DFT results

Q: What does r2SCAN give for MoW$_{2}$Nb$_{6}$ (space group C2/m)?
A: The Fermi-level DOS including spin-orbit effects is 0.94 per eV per atom.